Within DFT-r2SCAN, Bi3RhO7 (C2221) is found to have a DOS at E_F of 0.46 per eV per atom.

Pb3Se4 (C2/m) was studied in PET-OMAD-S (machine-learned potential) (remark: without LO-TO splitting), where its highest optical phonon frequency at Γ equals 147 cm⁻¹.

Within DFT-r2SCAN, RbAgCaH4 (I4mm) is found to have a calculated density of 2.995 g cm⁻³, a mean distance to the closest neighbouring atom of 2.134 angstrom, a unit-cell parameter a of 4.138 angstrom, a unit-cell parameter c of 15.38 angstrom and an avg. NN distance at the Ag site (9 neighbors) of 3.166 angstrom.

Within r2SCAN+rVV10 with HSE06 band edges, Ag(100)/Ba2ZnO3(001) (remark: this method failed a lab check: a barrier's change between two metals on one substrate) is found to have an n-type SBH of 1.78 eV and a p-type SBH of 2.69 eV.

TaNi2Ga (Fm-3m) was studied in N12, where its DOS within ~0.2 eV of E_F equals 0.516 states/eV per atom and its average v_F equals 3.689 10⁵ m/s.

MgMnF5 (P-1) was studied in r2SCAN+U and HSE06, where its wavenumber of the most intense infrared band equals 611 cm⁻¹, its infrared intensity I_IR of the strongest IR-active phonon equals 496 km/mol, its total IR intensity equals 2252 km/mol and its max. polar LO freq. equals 760 cm⁻¹.

YScF6 (Fm-3m) was studied in HSE06+BSE, where its E_b^exc of the direct-exciton ground state equals 2.990 eV, its lowest dipole-allowed exciton energy equals 7.041 eV and its refractive index at 589 nm including excitonic effects equals 1.498.

Within DFT-r2SCAN, TaVW6 (Cmmm) is found to have a volume per atom of 15.8 Å³/atom.

Within DFT-r2SCAN, ordered Sr0.5Ca0.5CrO4 (I-4m2) (300 K) is found to have a C_V per unit volume of 2.10 MJ/(m³ K).

C16H20N2O2 (P1) was studied in r2SCAN+rVV10, where its formation enthalpy equals -0.18 eV per atom.

Ca3MnO4 (C2/m) was studied in r2SCAN+U, where its m_e* (26° from c*) equals 0.67 m0, its conduction-band effective mass along the [10−1] axis equals 0.83 m0 and its b-axis electron effective mass equals 0.88 m0.

Within r2SCAN with HSE06 band edges, an As-on-Se antisite defect (As_Se) in AgAl3As2Se2 (P-4m2) (remark: further charges may be stable) is found to have a no. of unpaired e⁻ (charge 0) of 1 and a no. of unpaired e⁻ (charge -1) of 0.00.

Fr3As2Br9 (P-3m1) was studied in r2SCAN+rVV10, where its per-atom electron population of the occupied As(4s) states equals 1.9, its band center ε_4s − E_VBM of occupied As states equals -9.72 eV, its per-atom electron population of the occupied As(4p) states equals 2.4, its per-atom electron population of the occupied Br(4p) states equals 5.4 and its band center ε_4p − E_VBM of occupied Br states equals -1.78 eV.

Mg6MnCrO8 (P4/mmm) was studied in r2SCAN+U, where its luminous transmittance of a 10 nm thick film equals 97 %, its width of the hyperbolic region equals 0.35 eV and its average interband ε₂ between 800 and 2500 nm equals 1.5.

Within DFT-PBE, B2 CsBr is found to have a volume per atom of 42.3 Å³/atom.

MgVP2O7 (P-1) was studied in DFT-HSE06, where its calculated bandgap equals 3.54 eV.

Within OFR2, WPt2In (P4/mmm) is found to have a volume per atom of 16.3 Å³/atom.

NaMn(CO3)2 (P-1) was studied in r2SCAN+U, where its effective mass of electrons equals 17.00 m0.

BaRuIn3 (Pm-3m) was studied in DFT-r2SCAN, where its second-order elastic constant C11 equals 169 GPa, its second-order elastic constant C12 equals 14.6 GPa and its second-order elastic constant C44 equals 17.1 GPa.

Gd5Y11O24 (P1) was studied in DFT-r2SCAN, where its second-order elastic constant C44 equals 65.8 GPa, its second-order elastic constant C55 equals 59.6 GPa, its second-order elastic constant C66 equals 59.6 GPa, its second-order elastic constant C14 equals -0.3 GPa, its second-order elastic constant C15 equals 0.0 GPa and its second-order elastic constant C16 equals -0.3 GPa.

LaAuAl5 (P4/mmm) was studied in DFT-r2SCAN, where its volume per atom equals 20.1 Å³/atom.

RbNaHfBr6 (P-31c) was studied in DFT-HSE06, where its calculated bandgap equals 4.70 eV.

Sc2Rh3Zn2 (C2/m) was studied in DFT-r2SCAN, where its formation enthalpy equals -0.75 eV per atom.

Within DD-RSH-CAM, LuScB2O6 (R-3) is found to have a calculated minimum vertical band gap of 9.107 eV.

Within DFT-r2SCAN, Gd5Sn3O (P63/mcm) is found to have a minimum Gd–O interatomic distance of 2.58 angstrom and a minimum Gd–Sn interatomic distance of 3.12 angstrom.

HfTa3C4 (Pm-3m) was studied in DFT-r2SCAN, where its unscreened Drude plasma frequency ħω_p equals 7.43 eV, its position of the lowest plasmon resonance equals 23.09 eV, its plasmonic figure of merit −ε′/ε″ at 633 nm equals 0.91, its solar absorptance α_s (opaque) equals 36 %, its luminous transmittance of a 10 nm thick film equals 55 % and its average interband ε₂ between 800 and 2500 nm equals 12.

Within r2SCAN+D3(BJ), Ag2GeO3 (P212121) is found to have a volume per atom of 14.1 Å³/atom.

ScNbIr2Bi2 (Pmn21) was studied in DFT-r2SCAN, where its volume per atom equals 21.6 Å³/atom.

SrRh2Ga9 (P6/mmm) was studied in DFT-r2SCAN, where its unscreened Drude plasma frequency ħω_p equals 3.31 eV, its smallest principal Drude plasma energy ħω_p equals 3.06 eV, its position of the lowest plasmon resonance equals 14.32 eV, its plasmonic figure of merit −ε′/ε″ at 633 nm equals 0.10, its solar absorptance α_s (opaque) equals 40 % and its luminous transmittance of a 10 nm thick film equals 13 %.

Mn3B4 (Immm) was studied in DFT-r2SCAN, where its interband imaginary permittivity ε″ at 0.5 eV equals 58, its interband imaginary permittivity ε″ at 0.75 eV equals 40, its interband imaginary permittivity ε″ at 1 eV equals 31, its interband imaginary permittivity ε″ at 1.25 eV equals 26, its interband imaginary permittivity ε″ at 1.5 eV equals 24 and its interband imaginary permittivity ε″ at 2 eV equals 20.

The (001) surface of NiPtGe2 (P21/m) (no spin) was studied in DFT-r2SCAN, where its work function Φ equals 4.58 eV.

YRu2RhB (P4/mmm) was studied in DFT-r2SCAN, where its principal component of the electric field gradient at the rhodium site equals -5.61 ×10²¹ V/m², its asymmetry parameter η of the Rh EFG tensor equals 0.00, its principal component of the electric field gradient at the boron site equals 0.17 ×10²¹ V/m², its asymmetry parameter η of the B EFG tensor equals 0.00, its abs(C_Q) for B equals 0.168 MHz and its max. NQR freq. (B) equals 0.084 MHz.